formula & symmetry & functional & result \\
\hline
BaHg2BiSb & P21/m & PET-OMat-S (machine-learned potential) & cell volume 331.6 Å³; number of atoms in the cell 10; volume per atom 33.16 Å³ \\
Mg4CuO5 & I4/m & PBE+D3(BJ) & unit cell volume (20 atoms) 192.5 Å³; volume per atom 9.625 Å³ \\
TaCs2Br4I2 & I4/mmm & r²SCAN-L & conventional cell volume (Z = 2) 681.6 Å³; volume per atom 37.87 Å³ \\
zircon-type scandium arsenate & I4$_{1}$/amd, no. 141 & optB88-vdW & unit-cell volume (24 atoms) 285.8 Å³ \\
ordered Al$_{0.5}$Ga$_{0.5}$P$_{0.5}$Sb$_{0.5}$ & Pm, no. 6 & MACE-MPA-0 (machine-learned potential) & unit cell volume (8 atoms) 198.5 Å³ \\
Ca$_{2}$Sr$_{2}$Sb$_{2}$Te & I4/mmm, no. 139 & hybrid DFT (HSE06) & unit-cell volume 544.2 Å³; number of formula units Z 2 \\
Ni$_{3}$Ta & Pm$\bar{3}$m, no. 221 & mBEEF & unit cell volume (Z = 1) 47.61 Å³; volume per atom 11.90 Å³ \\
germanium dioxide & P6$_{3}$/mmc, no. 194 & DFT (PBE) & unit cell volume (Z = 4) 255.6 Å³ \\
Co$_{2}$Fe$_{2}$Ge & R$\bar{3}$m, no. 166 & MACE-MPA-0 (machine-learned potential) & unit cell volume (hexagonal axes, 15 atoms) 176.3 Å³ \\
VOBr$_{3}$ & Aem2, no. 39 & HSE06+D3 & unit cell volume 712.8 Å³; number of formula units Z 4 \\
Au$_{2}$NbZr & Amm2, no. 38 & PET-OMat-S (machine-learned potential) & unit cell volume 150.3 Å³; number of formula units Z 2 \\
In$_{3}$Co$_{2}$La$_{7}$ & Cmmm, no. 65 & r²SCAN+rVV10 & unit cell volume 704.4 Å³; number of formula units Z 2 \\